α-B (space group R3̄m), (101̄0) in-plane biaxial strain of -2.4%, no out-of-plane cell relaxation / PBEsol+D3(BJ) / hole effective mass (harmonic mean over directions) 0.268 m_0; vs measured: unstrained B (β-rhombohedral, R-3m): hole mass 1.8 m_e